r2SCAN+rVV10 run on YVO4 (110) covered by Ga (010) (remark: this method failed a lab check: a work of adhesion's change between two substrates) finished: work of separation = 0.640 J m⁻², adhesion work (no more than twice the surface energy of the metal) = 0.640 J m⁻², angle of contact = 121 °
r2SCAN+rVV10 run on Fm-3m Ag(111) on R3m KBrO3(11-20) (remark: this method failed a lab check: work of separation) finished: work of separation = 0.388 J m⁻²
r2SCAN+rVV10 run on P21/c Bi2O3(010) on I4/mmm Ba2ZrO4(110) finished: work of separation = 0.781 J m⁻², minimum atom–atom distance between film and substrate = 2.09 Å, interface dipole potential step ΔV = -0.905 eV
r2SCAN+rVV10 run on Ca-terminated CaZrO3 (010) covered by CuZn (110) (remark: this method failed a lab check: a work of adhesion's change between two substrates) finished: work of separation = 0.970 J m⁻²
r2SCAN+rVV10 run on tetragonal Ga2Te5 (101) covered by hexagonal PtSb (10-10) (remark: this method failed a lab check: work of separation) finished: work of separation = 0.681 J m⁻²
r2SCAN+rVV10 run on monoclinic In6S7 (001) covered by tetragonal Ta5Si3 (110) (remark: this method failed a lab check: work of separation) finished: work of separation = 2.69 J m⁻²
r2SCAN+rVV10 run on cubic CoO (100) covered by hexagonal Cd (10-11) (remark: this method failed a lab check: work of separation) finished: work of separation = 0.98 J m⁻²
r2SCAN+rVV10 run on orthorhombic Cu2GeTe3 (010) covered by orthorhombic Cu3Sn (100), coincidence cell 2 finished: work of separation = 0.868 J m⁻², minimum atom–atom distance between film and substrate = 2.47 Å, work function difference (Cu3Sn minus Cu2GeTe3) = 0.0561 eV
r2SCAN+rVV10 run on Ni(111) on Ta2C(01−11) (anti-CdI2 structure) (remark: this method failed its lab check) finished: work of separation = 4.29 J m⁻², adhesion work (no more than twice the surface energy of the metal) = 4.29 J m⁻², angle of contact = 43 °
r2SCAN+rVV10 run on MgPTe3 bilayer (remark: this method failed a lab check: work of separation) finished: work of separation = 0.253 J m⁻²
r2SCAN+rVV10 run on rhombohedral GaF3 (01-12) covered by cubic Cu (100) (remark: this method failed a lab check: work of separation) finished: work of separation = 0.560 J m⁻²
r2SCAN+rVV10 run on hexagonal YSi2 (10-10) covered by tetragonal MnPt (001) finished: work of separation = 4.78 J m⁻², minimum atom–atom distance between film and substrate = 2.39 Å, work function difference (MnPt minus YSi2) = 0.593 eV
r2SCAN+rVV10 run on rhombohedral LaAlO3 (11-20) covered by rhombohedral GeTe (11-20) finished: work of separation = 0.620 J m⁻², minimum atom–atom distance between film and substrate = 1.97 Å, interface dipole potential step ΔV = 0.687 eV
r2SCAN+rVV10 run on tetragonal HfO2 (001) covered by monoclinic Ca3V2O8 (100) finished: work of separation = 1.18 J m⁻², minimum atom–atom distance between film and substrate = 2.16 Å, interface dipole potential step ΔV = -1.19 eV
r2SCAN+rVV10 run on hexagonal Mo2GaC (0001) covered by tetragonal W5Si3 (101) finished: work of separation = 4.94 J m⁻², minimum atom–atom distance between film and substrate = 2.46 Å, work function difference (W5Si3 minus Mo2GaC) = 0.06 eV
r2SCAN+rVV10 run on cubic InP (110) covered by rhombohedral LaAlO3 (11-20) finished: work of separation = 0.830 J m⁻², minimum atom–atom distance between film and substrate = 2.17 Å, interface dipole potential step ΔV = -0.419 eV
r2SCAN+rVV10 run on hexagonal AlN (10-10) covered by cubic DyH2 (111) (remark: this method failed a lab check: work of separation) finished: work of separation = 1.67 J m⁻²
r2SCAN+rVV10 run on cubic ScPt (110) covered by rhombohedral PtCoO2 (01-12) finished: work of separation = 2.84 J m⁻², minimum atom–atom distance between film and substrate = 1.96 Å, work function difference (PtCoO2 minus ScPt) = 1.31 eV
r2SCAN+rVV10 run on P42/mnm NiF2(100) on I4/mmm Ca4Sb2O(001) finished: work of separation = 1.19 J m⁻², minimum atom–atom distance between film and substrate = 2.14 Å, interface dipole potential step ΔV = 1.81 eV
r2SCAN+rVV10 run on cubic Si (110) covered by tetragonal CdZnTe2 (100) [zincblende (110)] finished: work of separation = 1.32 J m⁻², minimum atom–atom distance between film and substrate = 2.32 Å, interface dipole potential step ΔV = -0.63 eV
r2SCAN+rVV10 run on F-43m GaAs(110) on P21/c Pb2O3(100) finished: work of separation = 1.06 J m⁻², minimum atom–atom distance between film and substrate = 1.75 Å, interface dipole potential step ΔV = -0.166 eV
r2SCAN+rVV10 run on cubic La (100) covered by cubic Ta (100) finished: work of separation = 2.43 J m⁻², minimum atom–atom distance between film and substrate = 2.97 Å, work function difference (Ta minus La) = 1.03 eV
r2SCAN+rVV10 run on VB (111) covered by Fe (110) finished: work of separation = 4.85 J m⁻², adhesion work (no more than twice the surface energy of the metal) = 4.85 J m⁻², angle of contact = 45 °, interfacial spacing d = 1.64 Å
r2SCAN+rVV10 run on cubic GeTe (100) covered by cubic ErMg (100) (remark: this method failed a lab check: work of separation) finished: work of separation = 2.94 J m⁻²